Computed values

FeRhSe$_{4}$ (space group P2$_{1}$/c) by DFT-r2SCAN -> Curie Weiss temperature 210 K, magnon bandwidth 137 meV
Ca3VI8 (space group R-3m) by r2SCAN+U+rVV10 -> Curie Weiss temperature -3.9 K
F$_{8}$K$_{2}$Re (space group Pnma) by DFT-r2SCAN -> Curie Weiss temperature -1.4 K
MgZn2V3O8 (space group C2/m) by r2SCAN+U -> Curie Weiss temperature -39 K
Ag$_{2}$F$_{8}$Ni (space group P2$_{1}$/c) by r2SCAN+U -> Curie Weiss temperature -15 K
AgZr2TeO8 (space group C2/m) by DFT-r2SCAN -> Curie Weiss temperature -142 K
AgCl$_{6}$KTc (space group P$\bar{3}$1c) by r2SCAN+rVV10 -> Curie Weiss temperature -37 K
IrMnO$_{6}$Sr (space group P312) by DFT-r2SCAN -> Curie Weiss temperature -607 K, slowest magnon speed 9.8 km/s
MgCo5MnO12 (space group P1) by r2SCAN+U+rVV10 -> Curie Weiss temperature -27 K
BaMnSnSe4 (space group Fdd2) by r2SCAN+rVV10 -> Curie Weiss temperature -44 K
EuFe$_{2}$P$_{2}$ (space group I4/mmm) by r2SCAN+U -> Curie Weiss temperature -232 K; vs experiment: Curie-Weiss temperature = 39 K
Mg7FeSi4O16 (space group P-1) by r2SCAN+U -> Curie Weiss temperature -2.5 K